| compound | space group | method | result |
|---|---|---|---|
| NaGaTeO$_5$ | C2/c | r²SCAN | shortest Ga–O bond length 1.83 Å; shortest Te–O bond length 1.91 Å; shortest Na–O bond length 2.33 Å |
| Fe$_3$Zn$_5$ | Cmmm | r²SCAN | nearest-neighbour Fe–Fe distance 2.54 Å; nearest-neighbour Zn–Zn distance 2.58 Å; shortest Fe–Zn bond length 2.60 Å |
| RbKCrS$_3$ | C2/c | r2SCAN+rVV10 | shortest Cr–S bond length 2.20 Å; shortest K–S bond length 2.98 Å; shortest Rb–S bond length 3.33 Å |
| K$_3$Er$_3$ZrSe$_8$ | R$\bar{3}$m | r2SCAN+rVV10 | shortest Zr–Se bond length 2.73 Å; shortest Er–Se bond length 2.82 Å; shortest K–Se bond length 3.25 Å |
| La$_4$As$_3$S | Cmmm | r2SCAN+rVV10 | shortest La–As bond length 3.05 Å; shortest La–S bond length 3.05 Å |
| RaCrF$_4$ | I4/mcm | r2SCAN+U | shortest Cr–F bond length 1.96 Å; shortest Ra–F bond length 2.75 Å |
| Ba$_4$Y$_2$Cu$_5$PdO$_{14}$ | Pmmm | r²SCAN | shortest Cu–O bond length 1.85 Å; shortest Pd–O bond length 1.94 Å; shortest Y–O bond length 2.38 Å; shortest Ba–O bond length 2.73 Å |
| AgCuI$_2$ | Pmn2$_1$ | r2SCAN+rVV10 | shortest Cu–I bond length 2.59 Å; shortest Ag–I bond length 2.79 Å |